Computed values

Task: estimate the r²SCAN shifted to the HSE06 gap result for Tl₂CuF₄ (I4/mmm).
Answer: refractive index perpendicular to the c axis at 589 nm 1.81 and nc(589 nm) 1.80

Task: estimate the HSE06 result for nitrogen on the selenium site in CdAl₄As₄Se (R3m).
Answer: acceptor ionization energy (0/-1) 0.09 eV and E_CBM - E(0/-1) 2.15 eV

Task: estimate the r2SCAN result for LaIr₄Ga₆ (P6̄m2).
Answer: calculated Eg 0.00 eV

Task: estimate the r2SCAN result for Ni₂SiP (P2₁/c).
Answer: real part of the dielectric function at 633 nm -0.18 and imaginary part of the relative permittivity at 633 nm 14

Q: What does PBEsol give for Sc₂Si (I4/mcm)?
A: The frequency of the lowest Γ-point optical mode (negative values denote imaginary frequencies) is 41.16 cm-1.

Task: estimate the r2SCAN result for CdSc₂Ni (P4/mmm).
Answer: V/N 18.8 Å3/atom

Q: What does r²SCAN shifted to the HSE06 gap give for BaCu₈Mg₂V₆O₂₆ (Pm)?
A: The n(589 nm) at 7° from c is 2.12, the refractive index at 589 nm for light polarized along b is 2.14 and the refractive index at 589 nm nearly normal to the bc plane is 2.24.

Task: estimate the r2SCAN result for Y₂NiPt₃In₂ (P3m1).
Answer: imaginary part of the interband dielectric function at 0.5 eV 93, imaginary part of the interband dielectric function at 0.75 eV 45, imaginary part of the interband dielectric function at 1 eV 28, imaginary part of the interband dielectric function at 1.25 eV 23, imaginary part of the interband dielectric function at 1.5 eV 19 and imaginary part of the interband dielectric function at 2 eV 12

Q: What does r2SCAN give for NiRh₄Ir₅ (P4/mmm)?
A: The nearest-neighbour bond length d(Ni–Ir) is 2.57 angstrom, the nearest-neighbour Ir–Ir distance is 2.70 angstrom and the nearest-neighbour Rh–Rh distance is 2.70 angstrom.

Task: estimate the r²SCAN+rVV10 result for SrI2 (Pbca).
Answer: iodine 5p occupation number per atom 5.7 and occupied I 5p band centre relative to the VBM -1.20 eV

Q: What does r2SCAN give for V₂Ru₃Ga (P4/mmm)?
A: The gallium 4p occupation number per atom is 2.2 and the EF-referenced center of mass of the occupied Ga 4p partial DOS is -4.39 eV.

Task: estimate the r2SCAN result for Hf₂Rh₅Au (Pbam).
Answer: mean ε2 over 800–2500 nm (interband only, no Drude term) 38

Task: estimate the r²SCAN + SOC result for CoPt₅Zn₄ (P4/mmm).
Answer: m_orb(Co) for M ∥ c 0.110 Bohr magnetons and Co orbital moment for magnetization along the a axis 0.039 Bohr magnetons

Task: estimate the r²SCAN+rVV10 result for LiSnAs (R3̄m).
Answer: total magnetic moment per atom 0.00 μB per atom

Q: What does r²SCAN+rVV10 with HSE06 band edges give for Bi vacancy in Bi2GeSe4 (R-3m) (in the growth that favours it most) (remark: further charges may be stable)?
A: The midgap formation energy is 0.49 eV.

Task: estimate the r2SCAN result for HoNiAl4 (Cmcm).
Answer: mean ε2 over 800–2500 nm (interband only, no Drude term) 37

Q: What does LDA give for CdI2-type SiS₂ (P3̄m1) (+1% uniaxial strain along [11-20], other dimensions held)?
A: The calculated minimum direct band gap is 1.827 eV.

Q: What does r²SCAN+rVV10 give for C₁₀H₁₅N₃O₈ (P1)?
A: The elastic constant C45 is 0.8 GPa, the elastic constant C46 is -3.8 GPa and the elastic constant C56 is 1.0 GPa.

Q: What does r2SCAN give for V2Pd8Si (Immm)?
A: The Fermi-level DOS projected onto V 3d orbitals (per eV per V atom) is 1.86, the Fermi-level DOS projected onto Pd 4d orbitals (per eV per Pd atom) is 0.29 and the Fermi-level DOS projected onto Si 3p orbitals (per eV per Si atom) is 0.15.

Q: What does r²SCAN+rVV10 shifted to the HSE06 gap give for CsLaZnSe₃ (Cmcm)?
A: The zero-frequency electronic refractive index is 2.26, the high-frequency dielectric constant ε∞ is 5.12, the index of refraction n for 589 nm light is 2.39, the Δn(λ → ∞) is 0.120, the birefringence at a wavelength of 589 nm is 0.151 and the Abbe's number is 13.

Task: estimate the r²SCAN+DMFT at 600 K result for Na2La2TiV3O12 (R32) (double counting: following, bands: r2scan, kelvin: 600).
Answer: magnetic-ion character at the poorer band edge in DMFT, set to 0 if gapless or if a wide band determines the gap 0.00 %

Q: What does r2SCAN give for CoCu (R-3m)?
A: The cobalt 3d occupation number per atom is 7.8, the EF-referenced center of mass of the occupied Co 3d partial DOS is -2.84 eV, the copper 3d occupation number per atom is 9.8 and the EF-referenced center of mass of the occupied Cu 3d partial DOS is -3.09 eV.

Task: estimate the RPBE result for the (001) face of NaCuTe (P4/nmm).
Answer: DFT-RPBE CO adsorption energy -0.11 eV

Task: estimate the r2SCAN result for LiGdNiPb (F4̄3m).
Answer: density-of-states mass of conduction electrons 4.2 m_e, NC (300 K) 2.1e+20 per cm³, energy distance to the next-lowest conduction band with the same spin orientation 0.81 eV, effective hole mass 0.32 m_e, hole density-of-states effective mass 1.5 m_e and hole effective density of states (Nv) at 300 K 4.5e+19 per cm³